TbTiVN₄ [Pnma, #62] was studied in r2SCAN, where its volume of the unit cell (28 atoms) equals 359.5 Å³. MnFeHfGe₂ [I-4m2, #119] was studied in PET-OMat-S (machine-learned potential), where its volume of the unit cell equals 151.7 Å³ and its number of formula units Z equals 2. Within r2SCAN, Hf6CuGa2 [P-62m] is found to have a volume of the unit cell of 174.4 Å³, a number of formula units Z of 1 and a volume per atom of 19.38 Å³. Li₂GeF₆ [P4₂/mnm, #136] was studied in r2SCAN, where its volume of the unit cell equals 182.0 Å³ and its number of formula units Z equals 2.